{"compound": "NaCl-type TbN", "method": "PBEsol, at 300 K with vibrations, on the crystal relaxed again in that", "conventional cell volume (Z = 4) [Å³]": 118.2}
{"compound": "tetragonal NiCuSn4", "space_group": "#123", "method": "HSE12s", "unit cell volume (Z = 1) [Å³]": 126.8}
{"compound": "Ag3(AsO4)2", "space_group": "P-1", "method": "r²SCAN", "unit cell volume (13 atoms) [Å³]": 182.1}
{"compound": "AgNiP", "space_group": "F-43m", "method": "GGA-PBEsol", "unit cell volume [Å³]": 175.3, "number of atoms in the cell": 12}
{"compound": "monoclinic Li3YBi2Se2S4", "space_group": "#12", "method": "r2SCAN+D4", "conventional cell volume (Z = 2) [Å³]": 524.9, "volume per atom [Å³]": 21.87}
{"compound": "orthorhombic KAgAlF5", "space_group": "#47", "method": "PET-MAD-S 1.6 (machine-learned potential)", "unit cell volume (Z = 1) [Å³]": 119.7}
{"compound": "tetragonal CdP2", "space_group": "#98", "method": "r²SCAN", "unit-cell volume (12 atoms) [Å³]": 269.1}
{"compound": "monoclinic AgCdGaTe3", "space_group": "#9", "method": "r2SCAN+rVV10", "unit cell volume [Å³]": 758.9, "number of formula units Z": 4}